## orthorhombic MnTbO<sub>3</sub>, at T = 300 K
r2SCAN+U results
cubic forces at classical thermal displacements percent of harmonic: 15
four phonon percent of heat carrying phonons scattering: 6
tunnelling percent of conductivity: 7

## trigonal SnK<sub>2</sub>As<sub>2</sub>S<sub>6</sub> (P-3), at T = 600 K
r2SCAN+rVV10 results
cubic forces at classical thermal displacements percent of harmonic: 27
four phonon percent of heat carrying phonons scattering: 25
tunnelling percent of conductivity: 31